{"compound": "GaV2Ti", "space_group": "No. 63", "method": "DFT-r2SCAN", "d(log moment)/d(log volume)": 12.6}
{"compound": "Ru5TaZr2Si2", "space_group": "No. 127", "method": "DFT-r2SCAN", "imaginary part of the dielectric constant due to interband transitions at 0.5 eV": 21, "imaginary part of the dielectric constant due to interband transitions at 0.75 eV": 14, "imaginary part of the dielectric constant due to interband transitions at 1 eV": 13, "imaginary part of the dielectric constant due to interband transitions at 1.25 eV": 17, "imaginary part of the dielectric constant due to interband transitions at 1.5 eV": 16, "imaginary part of the dielectric constant due to interband transitions at 2 eV": 23}